Computed values

Task: estimate the r2SCAN+rVV10 result for orthorhombic Cu3Ge(001) deposited on fcc Au(100), lattice match 3.
Answer: work of separation W_sep 2.23 J/m², shortest film–substrate distance 2.47 Å and contact potential difference -0.496 eV

Q: What does r2SCAN+rVV10 give for tetragonal LaCuOSe(100) deposited on monoclinic Ga2O3(100)?
A: The work of separation W_sep is 0.746 J/m², the shortest film–substrate distance is 2.00 Å and the dipole potential step across the interface is -0.817 eV.